First-principles data

CaAu₁₀Bi in Pmmm / r2SCAN / formation energy relative to the convex hull 47 meV per atom / cohesion energy 3.40 eV per atom / Fermi-level density of states 0.35 per eV per atom / γ_band 9.8 mJ/(mol K²) / ρ_calc 14.81 g/cc / formation enthalpy with spin-orbit coupling -0.189 eV per atom
Ni₃Al₂ in P6₃/mmc / r2SCAN / formation energy relative to the convex hull 91 meV per atom / cohesion energy 4.72 eV per atom / Fermi-level density of states 0.23 per eV per atom / γ_band 2.70 mJ/(mol K²) / ρ_calc 6.07 g/cc
Ca₃In₂Sn in Cmmm / r2SCAN / formation energy relative to the convex hull 64 meV per atom / cohesion energy 3.00 eV per atom / Fermi-level density of states 0.26 per eV per atom / γ_band 3.72 mJ/(mol K²) / ρ_calc 4.58 g/cc / formation enthalpy with spin-orbit coupling -0.620 eV per atom
Pd₄AuSn(1 0 0) surface in C2/m, film thickness 8.4 Å / PBEsol+DMFT / electronic specific heat coefficient 4.974 mJ/(mol K²)